Calculated properties

crystal & symmetry & method & r2SCAN saturation magnetization μ_0M_s [T] \\
\hline
Al6FeCrZrHf3 & P3m1, #156 & DFT-r2SCAN & 0.05 \\